We ran hybrid DFT (HSE06) on Sr6Pb2O [P21/c] and found that its calculated Eg^dir is 0.66 eV.
When NaGeTaO5 [C2/c] is calculated with hybrid DFT (HSE06), the calculated Eg^dir is 5.13 eV.
When rhombohedral FrIO3 [R3m] is calculated with hybrid DFT (HSE06), the calculated Eg^dir is 4.43 eV, the calculated SOC-corrected band gap is 4.19 eV and the calculated minimum vertical band gap in the presence of SOC is 4.19 eV.
We ran hybrid DFT (HSE06) on trigonal CsRu(AsO4)2 [P-3] and found that its calculated Eg^dir is 2.36 eV.
We ran hybrid DFT (HSE06) on rhombohedral BaMnF6 [R-3m] and found that its calculated Eg^dir is 5.48 eV and its calculated SOC-corrected band gap is 5.47 eV.
When trigonal CsLa2PaO6 [P-3m1] is calculated with hybrid DFT (HSE06), the calculated Eg^dir is 4.57 eV, the calculated SOC-corrected band gap is 4.55 eV, the density is 7.20 g/cc and the signed distance to the hull of all other phases (positive above) is 14 meV per atom.
When tetragonal zirconium oxide [P42/nmc] is calculated with r²SCAN+D3, the calculated Eg^dir is 4.72 eV. Experimentally, ZrO2 (tetragonal, P42/nmc) has a smallest direct gap of 5.87 eV (film, nanostructure, 5 nm layers in Al2O3 nanolaminate, Al2O3 absorption subtracted, optical transmission and reflection).
We ran DFT (r2SCAN) on monoclinic vanadium oxyphosphate [P21/m] and found that its calculated Eg^dir is 1.80 eV.
We ran DFT (r2SCAN) on hexagonal K2GdF6 [P-62m] and found that its calculated Eg^dir is 0.13 eV.
We ran hybrid DFT (HSE06) on CsRbTiO3 [C2/c] and found that its calculated Eg^dir is 5.38 eV and its calculated SOC-corrected band gap is 5.38 eV.
When monoclinic RbLiCrCl6 [C2] is calculated with hybrid DFT (HSE06), the calculated Eg^dir is 1.37 eV.
We ran hybrid DFT (HSE06) on triclinic BiNb3O10 [P-1] and found that its calculated Eg^dir is 2.90 eV.